r²SCAN+U run on MnSr4F10 [I4/m] finished: mean on site force constant (Sr) = 144 N/m, mean on site force constant (Mn) = 80 N/m, mean on site force constant (F) = 77 N/m